Calculated properties

PBEsol predicts that TiCu3Al8 (C222) has a cell volume V (Z = 2) of 372.2 Å³ and a volume per atom of 15.51 Å³.
PBEsol gives tetragonal ZrScN2 (P4/mmm, #123) a cell volume V (Z = 1) of 45.90 Å³ and a volume per atom of 11.47 Å³.
r2SCAN gives rhombohedral LiReF6 (R-3, #148) a cell volume V (hexagonal axes, 24 atoms) of 303.1 Å³.
r2SCAN+D3(BJ) gives orthorhombic ordered Sn0.5Si0.5O2 (Cmmm, #65) a cell volume V of 117.4 Å³, a number of atoms in the cell of 12 and a volume per atom of 9.783 Å³.
r2SCAN gives Pd2Si3 (P63/mmc) a cell volume V of 157.4 Å³, a number of formula units Z of 2 and a volume per atom of 15.74 Å³.
PET-OMat-S (machine-learned potential) predicts that Ti5NbCo4 (P4/mmm) has a cell volume V of 141.0 Å³ and a number of formula units Z of 1.
r2SCAN predicts that orthorhombic Na3BO3 (Cmc2_1, #36) has a cell volume V (28 atoms) of 332.1 Å³.
r2SCAN+rVV10 predicts that trigonal Ta2V3CN4 (P3m1, #156) has a cell volume V (10 atoms) of 96.24 Å³.
PBEsol gives trigonal Ti3TaAl2C2 (P3m1, #156) a cell volume V (Z = 1) of 109.7 Å³ and a volume per atom of 13.72 Å³.
MACE-MPA-0 (machine-learned potential) predicts that hexagonal Fe6AgNi (P-6m2, #187) has a cell volume V (Z = 1) of 101.0 Å³.
r2SCAN gives V2WP3 (Pmc21) a cell volume V of 164.6 Å³ and a number of atoms in the cell of 12.
r2SCAN gives hexagonal CsPo (P6_3/mmc, #194) a cell volume V of 222.7 Å³ and a number of atoms in the cell of 4.
vdW-DF-cx predicts that orthorhombic WN (Pnma, #62) has a cell volume V (8 atoms) of 80.98 Å³ and a volume per atom of 10.12 Å³.
PBE predicts that BaS2 (C2/c) has a cell volume V of 362.4 Å³ and a number of atoms in the cell of 12.
PET-OMAD-S (machine-learned potential) gives rhombohedral Cu6S5Se (R3m, #160) a cell volume V (hexagonal axes, 36 atoms) of 621.9 Å³.
PET-OMat-S (machine-learned potential) gives Zr2AlC MAX phase (P6_3/mmc, #194) a cell volume V (8 atoms) of 139.1 Å³.
r2SCAN gives tetragonal Ti4MoAl5 (P4/m, #83) a cell volume V (Z = 1) of 157.8 Å³.
RPBE gives wurtzite GaAs a cell volume V of 100.1 Å³ and a number of atoms in the cell of 4.
PET-OMat-S (machine-learned potential) gives monoclinic NbWSi4 (C2/m, #12) a cell volume V of 171.0 Å³ and a number of formula units Z of 2.
r2SCAN+rVV10 predicts that orthorhombic Cs3BC7 (C222_1, #20) has a cell volume V of 1389 Å³ and a number of formula units Z of 4.
r2SCAN predicts that rhombohedral FeInO3 (R32, #155) has a cell volume V (hexagonal axes, Z = 6) of 342.0 Å³.
r2SCAN+rVV10 gives tetragonal AgCdAuSnS4 (I-4, #82) a cell volume V of 384.0 Å³ and a number of atoms in the cell of 16.
r2SCAN predicts that double perovskite Ba2MgWO6 (Fm-3m, #225) has a cell volume V of 534.2 Å³ and a number of atoms in the cell of 40.
r2SCAN predicts that Lu3SiSe2 (P-3m1) has a cell volume V of 137.9 Å³ and a number of formula units Z of 1.